First-principles data

We ran Stillinger-Weber (force field) on Zn₃SSe₂ (I4̄m2) and found that its unit-cell volume (12 atoms) is 262.7 Å³.
When AlGa₅N₅P (Cm) is calculated with PBE, the conventional cell volume is 309.9 Å³ and the number of formula units Z is 2.